Computed values

When La5IrIn2 (Pbam) is calculated with r²SCAN, the B0 is 45 GPa.
When an Au(001) coating on Nb2O5(100) is calculated with r2SCAN+rVV10 (remark: this method failed a lab check: a work of adhesion's change between two substrates), the interfacial work of separation is 0.640 J/m2, the work of adhesion Wad (at most 2γ_metal) is 0.642 J/m2 and the Young–Dupré contact angle is 123 °.
We ran r2SCAN+rVV10 on Sn2Sb2Te5 (P-3m1) and found that its Re(ε) at 633 nm is -7.6 and its Im(ε) at 633 nm is 38.
We ran LDA+U on Co substituting for V in beta-Zn2V2O7 (C2/m) (25% Co) and found that its theoretical widest band gap in the vicinity of the Fermi level is 1.151 eV and its theoretical energy gap between occupied and unoccupied states is 1.151 eV.
When NiCoO3 (P-1) is calculated with r2SCAN+U shifted to the HSE06 gap, the theoretical onset energy in excess of the band gap Eg is 0.09 eV, the energy at which direct absorption first reaches 10 per micrometre is 2.19 eV, the absorption coefficient at 589 nm from direct transitions is 0.00 per μm and the photovoltaic efficiency limit of a 0.5 μm film from direct optical transitions is 19.5 %.
We ran r²SCAN on Y4Al2O9 (YAM) (P2_1/c) and found that its static dielectric constant ε0 is 13.8.
We ran r2SCAN shifted to the HSE06 gap on Rb3EuSi2O7 (P6_3/mmc) and found that its long-wavelength limit of the optical refractive index n∞ is 1.63, its electronic dielectric constant is 2.64, its index of refraction n for 589 nm light is 1.65, its static electronic birefringence is 0.005, its birefringence at a wavelength of 589 nm is 0.004 and its Vd is 31.
When Y2Rh5B2Sb (P4/mbm) is calculated with r²SCAN, the bare intraband plasma frequency ħω_p is 3.62 eV, the lowest principal unscreened plasma frequency is 1.93 eV, the lowest-energy plasmon is 12.84 eV, the solar-weighted absorptance of an optically thick sample is 47 %, the visible light transmittance of a 10 nm film is 26 % and the width of the hyperbolic region is 0.00 eV.
When K2PtTe3O12 (R-3m) is calculated with r²SCAN, the electric field gradient (EFG) Vzz at potassium nuclei is 0.47 ×10²¹ V/m², the asymmetry parameter η of the K EFG tensor is 0.00, the magnitude of CQ(K) is 0.681 MHz, the K NQR frequency ν_NQR (highest line) is 0.341 MHz, the electric field gradient (EFG) Vzz at tellurium nuclei is -17.7 ×10²¹ V/m² and the asymmetry parameter η of the Te EFG tensor is 0.09.
We ran r²SCAN on CaGaIrO6 (P-31c) and found that its mean on-site force constant Φii of Ca is 94 N/m, its mean on-site force constant Φii of Ga is 226 N/m, its mean on-site force constant Φii of Ir is 754 N/m and its mean on-site force constant Φii of O is 206 N/m.
When CuFeO(PO4) (Pnma) (at T = 300 K) is calculated with r2SCAN+U, the phononic part of the thermal conductivity for heat flow along the crystallographic a axis is 3.2 W/m-K, the κL,b is 6.4 W/m-K and the LTC along the c-axis is 5.0 W/m-K.
When P4_2/mnm MgH2(100) on top of Pnma GdGaO3(100) is calculated with r2SCAN+rVV10, the interfacial work of separation is 1.91 J/m2, the smallest cross-interface atomic separation is 1.75 Å and the interface dipole is 0.17 eV.
We ran HSE on a Mg-on-Al substitution (Mg_Al) in ordered CuGa0.5Al0.5SeS (C2) and found that its (-1/0) acceptor level above the valence band is 0.10 eV and its (-1/0) acceptor level below the conduction band is 2.07 eV.
We ran BEEF-vdW on HfZrSnC (P-6m2) and found that its E_form is -0.79 eV/atom.
We ran r2SCAN with HSE06 band edges on P on the In site (P_In) in ordered In0.75Ga0.25P (P-43m) (growth conditions most conducive to defect formation) and found that its defect formation energy at the valence band maximum (q = +2) is -0.02 eV, its defect formation energy at the valence band maximum (q = +1) is 0.93 eV, its defect formation energy at the valence band maximum (q = 0) is 2.10 eV, its defect formation energy at the valence band maximum (q = -1) is 3.68 eV and its defect formation energy at the valence band maximum (q = -2) is 5.66 eV.
We ran optB88-vdW on AlAsSiSe (P3m1) (+1% strain applied along the [11-20] axis) and found that its minimum optical phonon frequency ω_min at the Γ point (imaginary modes negative) is 67.20 cm⁻¹.
When Ga2Al2B3P7 (I-4m2) is calculated with GGA-PBEsol, the polycrystalline shear wave velocity is 4.668 km/s and the elastic-constant Debye temperature TD is 608.8 K.
When NbMo3 (Immm) is calculated with HSE, the minimum optical phonon frequency ω_min at the Γ point (imaginary modes negative) is 183.4 cm⁻¹.
We ran r²SCAN on TiTaAlC (P-3m1) and found that its absorption cross section per unit volume of a small sphere in water from 400 to 700 nm is 13 μm²/μm³ and its absorption cross section per unit volume of a small sphere in water from 700 to 1350 nm is 5.2 μm²/μm³.
We ran r2SCAN + SOC on Ge2TeS2 (Cc) and found that its σ/τ at zero doping and T = 900 K is 0.0020 ×10¹⁸ per Ω m s.
We ran r²SCAN on Tl2Cu2Zr3S8 (C2/m) and found that its theoretical direct band gap with SOC is 1.09 eV.
We ran r²SCAN on the (311) surface plane of Fe2TiAl (Fm-3m) and found that its work function is 3.83 eV.
We ran r2SCAN+U+rVV10 on TlCu(SO4)(OH) (P21/m) and found that its magnitude of CQ(S) is 5.77 MHz and its S NQR frequency ν_NQR (highest line) is 2.92 MHz.
When RbNaPdF6 (P312) is calculated with r²SCAN, the Pd–F nearest-neighbor distance is 1.92 Å, the Na–F nearest-neighbor distance is 2.30 Å and the Rb–F nearest-neighbor distance is 2.80 Å.